Calculated properties

According to rev-vdW-DF2, 1T-ZrSe2 (P-3m1) has a conventional cell volume (Z = 1) of 76.06 Å³.
According to r2SCAN+SOC, V6CN5 (P-3m1, trigonal) has a unit cell volume (12 atoms) of 104.1 Å³.
According to r²SCAN, KTlF4 (P2/c, monoclinic) has a volume of the unit cell (Z = 2) of 184.8 Å³.
At the r²SCAN level, Y2Po2O7 (Fd-3m, cubic) shows a cell volume of 1278 Å³ and a number of formula units Z of 8.
According to MACE-MPA-0 (a learned potential that was trained on PBE), at its own relaxed structure and not DFT's, NiAs-type PtSn has a conventional cell volume of 83.72 Å³ and a number of atoms in the cell of 4.
At the r2SCAN-L level, KNa2NiO2 (I4/mmm, tetragonal) shows a volume of the conventional unit cell of 193.4 Å³, a number of atoms in the cell of 12 and a volume per atom of 16.11 Å³.
According to HSEsol, GdAg2 (I4/mmm, tetragonal) has a unit cell volume of 127.9 Å³ and a number of atoms in the cell of 6.
According to r2SCAN+rVV10, CoAsP2 (Imm2, orthorhombic) has a unit cell volume (Z = 8) of 482.9 Å³.
According to AM05, TaNb2N3 (P-62m, hexagonal) has a cell volume (6 atoms) of 64.36 Å³ and a volume per atom of 10.73 Å³.
According to HSE, LaMoO4 (C2/c, monoclinic) has a volume of the unit cell of 327.8 Å³, a number of formula units Z of 4 and a volume per atom of 13.66 Å³.
According to r²SCAN, NbSe2Cl2 (C2/m, monoclinic) has a unit cell volume of 499.4 Å³ and a number of formula units Z of 4.
According to LDA, MgIrCu2 (P4/mmm, tetragonal) has a unit cell volume of 50.79 Å³, a number of atoms in the cell of 4 and a volume per atom of 12.70 Å³.
At the r2SCAN+U level, ZnMnO3 (R-3, rhombohedral) shows a cell volume V (hexagonal axes) of 293.1 Å³ and a number of formula units Z of 6.
According to GGA-PBE, rock-salt TiN has a unit cell volume (Z = 4) of 77.24 Å³.
According to r²SCAN, ScMg2Zn (I4/mmm) has a unit cell volume (16 atoms) of 323.2 Å³.
At the GGA-PBEsol level, Mo6RuAl (Pm-3) shows a unit cell volume (Z = 1) of 119.7 Å³.